DFT results

According to r²SCAN, MnMo2Nb3 (Cmmm, #65) has an energy above hull (E_hull) of 57 meV/atom, a cohesive energy per atom of 5.68 eV atom⁻¹, an electronic DOS g(EF) of 0.65 per eV per atom, a band-structure Sommerfeld coefficient γ_band of 9.18 mJ/(mol K²) and a ρ of 8.88 g/cc.
According to r2SCAN+rVV10, OSeV (P3m1, #156) has an energy above hull (E_hull) of 184 meV/atom, a cohesive energy per atom of 5.11 eV atom⁻¹, an electronic DOS g(EF) of 0.61 per eV per atom, a band-structure Sommerfeld coefficient γ_band of 4.35 mJ/(mol K²) and a ρ of 5.19 g/cc.
According to r²SCAN, Ir4Mg3W (P4/mmm, #123) has an energy above hull (E_hull) of 0.0 meV/atom, a cohesive energy per atom of 5.62 eV atom⁻¹, an electronic DOS g(EF) of 0.16 per eV per atom, a band-structure Sommerfeld coefficient γ_band of 3.04 mJ/(mol K²), a ρ of 14.42 g/cc and a DFT+SOC formation energy of -0.404 eV atom⁻¹.
According to r²SCAN, Ag6As2Ba (P4/mmm, #123) has an energy above hull (E_hull) of 24 meV/atom, a cohesive energy per atom of 3.08 eV atom⁻¹, an electronic DOS g(EF) of 0.26 per eV per atom, a band-structure Sommerfeld coefficient γ_band of 5.40 mJ/(mol K²) and a ρ of 8.19 g/cc.
At the PBEsol+DMFT level, a Co5Pt2(100) slab (C2/m, #12) (8.0 Å film) shows an electronic specific-heat coefficient γ of 270.41 mJ/(mol K²).
At the r2SCAN+rVV10 level, Th2Al2Se (R-3m) shows an energy above hull (E_hull) of 0.0 meV/atom, a cohesive energy per atom of 5.57 eV atom⁻¹, an electronic DOS g(EF) of 0.40 per eV per atom, a band-structure Sommerfeld coefficient γ_band of 4.70 mJ/(mol K²), a ρ of 8.00 g/cc and a DFT+SOC formation energy of -0.994 eV atom⁻¹.
According to r2SCAN+rVV10, In2SeTe (P-6m2, #187) has an isochoric molar heat capacity at 50 K of 46.8 J/(mol K), an isochoric molar heat capacity at 100 K of 76.8 J/(mol K), an isochoric molar heat capacity at 200 K of 92.8 J/(mol K), an isochoric molar heat capacity at 298 K of 96.4 J/(mol K), an isochoric molar heat capacity at 600 K of 98.8 J/(mol K) and an isochoric molar heat capacity at 1000 K of 99.6 J/(mol K).
At the r²SCAN level, Ir4V3W (Pmmm, #47) shows an energy above hull (E_hull) of 50 meV/atom, a cohesive energy per atom of 6.79 eV atom⁻¹, an electronic DOS g(EF) of 0.85 per eV per atom, a band-structure Sommerfeld coefficient γ_band of 16.16 mJ/(mol K²), a ρ of 16.38 g/cc and a DFT+SOC formation energy of -0.477 eV atom⁻¹.